Calculated properties

compound; symmetry; functional; result
orthorhombic La2ZrO5; No. 62; GGA-PBEsol; "volume of the conventional unit cell 515.8 Å³; number of atoms in the cell 32"
orthorhombic YWB4; No. 65; r²SCAN; volume of the conventional unit cell (24 atoms) 254.6 Å³